According to DFT-r2SCAN, Ca2CuIrO6 (P-1, triclinic) has a magnetic moment of 0.00 μ_B/atom.

At the DFT-r2SCAN level, GdCd4O(BO3)3 (Cm, monoclinic) (remark: in its own antiferromagnetic order) shows a magnetic moment of 0.00 μ_B/atom.

According to DFT-r2SCAN, CoCuAl2 (P4/mmm, tetragonal) has a magnetic moment of 0.19 μ_B/atom.

According to r²SCAN+rVV10, Pb2TcBr8 (C2/m, monoclinic) has a magnetic moment of 0.00 μ_B/atom.

According to DFT-r2SCAN, TaSe4 (P4/mcc) has a magnetic moment of 0.00 μ_B/atom.

At the DFT (LDA) level, Pt4NiCu3 (P4/mmm) shows a magnetic moment of 0.16 μ_B/atom.

According to DFT (LDA), MnRuCoSn (F-43m) has a magnetic moment of 1.01 μ_B/atom.

According to HSE06+D3, Sn11WS24 (R-3, rhombohedral) has a magnetic moment of 0.00 μ_B/atom.

According to DFT-r2SCAN, HfTaN3 (Cmcm, orthorhombic) has a magnetic moment of 0.00 μ_B/atom.

At the DFT-r2SCAN level, YbAg3P2S8 (C2/c, monoclinic) shows a magnetic moment of 0.00 μ_B/atom.

According to DFT-r2SCAN, Ag5Zn2F12 (C2/m) has a magnetic moment of 0.00 μ_B/atom.

At the DFT-r2SCAN level, BaGa2GeTe5 (C2, monoclinic) shows a magnetic moment of 0.00 μ_B/atom.

According to r²SCAN+rVV10, Ba2ThUS6 (P2_1/c, monoclinic) has a magnetic moment of 0.20 μ_B/atom.

According to DFT-r2SCAN, Ti2CoPt (P2/m) has a magnetic moment of 0.07 μ_B/atom.

According to DFT-r2SCAN, Ni5Ag3 (Cmmm, orthorhombic) has a magnetic moment of 0.37 μ_B/atom.

According to SCAN0, SrCuCrS3 (Cmcm, orthorhombic) (++− spin pattern) has a magnetic moment of 0.17 μ_B/atom.

At the SCAN level, MgHfFe4 (F-43m, cubic) shows a magnetic moment of 1.40 μ_B/atom.

At the r²SCAN+U level, TaMo2O6 (P4_2nm, tetragonal) shows a magnetic moment of 0.00 μ_B/atom.

At the DFT-r2SCAN level, MnFe2Al3 (P4/mmm, tetragonal) (12 GPa) shows a magnetic moment of 0.54 μ_B/atom.

According to DFT-HSE06, TiNb2Pb (P4_2/mmc, tetragonal) has a magnetic moment of 0.35 μ_B/atom.

According to r²SCAN+U, Al4Pu4O11 (Pm, monoclinic) has a magnetic moment of 0.00 μ_B/atom.

At the DFT-r2SCAN level, Y2AlSi2 (P4/mbm, tetragonal) shows a magnetic moment of 0.00 μ_B/atom.

At the DFT-r2SCAN level, Y6CdTcSi8O28 (P1, triclinic) (remark: the magnetic order is undecided) shows a magnetic moment of 0.07 μ_B/atom.

According to DFT-HSE06, MgSn2O5 (Cmc2_1, orthorhombic) has a magnetic moment of 0.00 μ_B/atom.